First-principles data

According to DFT-r2SCAN, TaVIr10 (C2/m, #12) has a mean separation ⟨d⟩ between vanadium and its 12 closest neighbors of 2.700 Å and a mean separation ⟨d⟩ between tantalum and its 12 closest neighbors of 2.723 Å.